Computed values

Within DFT (LDA), Ga4P3Sb [I-42m] is found to have a unit cell volume of 342.8 Å³ and a number of atoms in the cell of 16.
Within PBE+D3(BJ), stishovite (SiO2) [P42/mnm] is found to have a volume of the conventional unit cell (Z = 2) of 47.40 Å³.